BaV₂Sb₂ (space group Pmm2) was studied in r2SCAN meta-GGA, where its unit cell volume (75 atoms) equals 2042 Å³.

Within r2SCAN meta-GGA, Rb4KBa (space group P4/mmm) is found to have a cell volume V (6 atoms) of 515.1 Å³.

Within r2SCAN+rVV10, LiCa₃Sn₃ (space group C2/m) is found to have a cell volume (28 atoms) of 779.5 Å³.

Within DFT (PBEsol), AlMnSb2O8 (space group Cmmm) is found to have a unit cell volume of 256.8 Å³, a number of formula units Z of 2 and a volume per atom of 10.70 Å³.

BeCdSeTe (space group P4̄m2) was studied in DFT-LDA, where its volume of the conventional unit cell equals 191.2 Å³ and its number of formula units Z equals 2.

Rb₂TeBr₃Cl₃ (space group Fmm2) was studied in r2SCAN meta-GGA, where its unit-cell volume equals 1195 Å³ and its number of atoms in the cell equals 36.

Within r2SCAN meta-GGA, Li₅Pd₃ (space group Cmmm) is found to have a conventional cell volume (16 atoms) of 215.5 Å³.

Bi₂STeBr₂ (space group P3m1) was studied in optB88-vdW, where its unit cell volume equals 197.5 Å³ and its number of atoms in the cell equals 6.

CdSnAsSb (space group R3m) was studied in DFT (PBEsol), where its unit cell volume (hexagonal axes) equals 371.1 Å³, its number of atoms in the cell equals 12 and its volume per atom equals 30.93 Å³.

Cs₂Ni₂CoS₄ (space group Fmmm) was studied in r2SCAN+rVV10, where its cell volume V equals 848.6 Å³ and its number of atoms in the cell equals 36.

Ga₂AlAsSb₂ (space group P3m1) was studied in DFT (PBEsol), where its unit cell volume equals 161.1 Å³, its number of formula units Z equals 1 and its volume per atom equals 26.85 Å³.

NaSr3PbB3N6 (space group R-3m) was studied in HSE06 hybrid DFT, where its cell volume V (hexagonal axes, 42 atoms) equals 644.7 Å³.

Within DFT (PBEsol), SnIn2 (space group Fm-3m) is found to have a unit cell volume of 359.6 Å³ and a number of formula units Z of 4.

SnPb₂CGe₂ (space group I4̄m2) was studied in r2SCAN meta-GGA, where its cell volume V (Z = 2) equals 315.3 Å³.

Within DFT (PBEsol), Cs₂Ge₂Se₅ (space group P2₁/c) is found to have a unit cell volume (Z = 8) of 2693 Å³.

Within DFT (PBEsol), AgCu₇O₄ (space group P2/m) is found to have a unit-cell volume (Z = 1) of 157.6 Å³.

Within r2SCAN meta-GGA, LaYBi (space group P4/nmm) is found to have a unit-cell volume of 197.3 Å³, a number of atoms in the cell of 6 and a volume per atom of 32.88 Å³.

Within r2SCAN+rVV10, HgCdTeSe (space group R3m) is found to have a volume of the conventional unit cell (hexagonal axes, 12 atoms) of 378.8 Å³.

Within PET-OMAD-S (machine-learned potential), TaRuN (space group P4/nmm) is found to have a unit-cell volume (6 atoms) of 70.53 Å³.

Ac2O2Se (space group P-3m1) was studied in r2SCAN meta-GGA, where its unit cell volume (Z = 1) equals 115.8 Å³ and its volume per atom equals 23.15 Å³.

Mg2TeSe (space group P4/mmm) was studied in MACE-MPA-0 (machine-learned potential), where its unit cell volume equals 95.20 Å³, its number of formula units Z equals 1 and its volume per atom equals 23.80 Å³.

Sr₄TiRuO₈ (space group Cmmm) was studied in r2SCAN meta-GGA, where its unit cell volume equals 386.1 Å³, its number of formula units Z equals 2 and its volume per atom equals 13.79 Å³.

Ba₂CuAgN (space group P4/mmm) was studied in HSE06 hybrid DFT, where its conventional cell volume equals 125.4 Å³ and its number of atoms in the cell equals 5.

ordered Hg₀.₅Zn₀.₅Te (space group R3m) was studied in PET-MAD-S 1.6 (machine-learned potential), where its cell volume V (hexagonal axes, 12 atoms) equals 382.8 Å³.